DFT results

With r2SCAN, we obtain for hexagonal tricopper arsenide (P6₃/mmc) a volume of the unit cell (Z = 2) of 102.6 Å³.

Calculations on rhombohedral N₂Ti₃ (R3̄c) with r2SCAN yield a volume of the conventional unit cell (hexagonal axes) of 333.6 Å³ and a number of formula units Z of 6.

Calculations on L12 TaRh3 (Pm-3m) with MACE-MPA-0 (machine-learned potential) yield a unit cell volume (4 atoms) of 59.46 Å³.

Calculations on Sr5Sn3TeBr14 (Imm2) with r2SCAN yield a unit cell volume (46 atoms) of 1452 Å³.